Ti$_6$CuTe$_2$, slab model of the (10-10) surface, ~12 Å thick, indexed on the ordered crystal's axes, outermost Ti replaced by Hf by PBEsol+DMFT -> electronic heat capacity coefficient γ 40.482 mJ/(mol K²)
VGaS$_2$ (space group R-3m, rhombohedral) by PBEsol+DMFT -> electronic heat capacity coefficient γ 6.712 mJ/(mol K²)
NiNbP$_2$ (space group P6$_3$/mmc, hexagonal), constrained to the NiMoP$_2$ lattice by PBEsol+DMFT -> electronic heat capacity coefficient γ 3.912 mJ/(mol K²)
ZrMoSe3Te (space group P3m1), at 1 GPa by PBEsol+DMFT -> electronic heat capacity coefficient γ 4.944 mJ/(mol K²)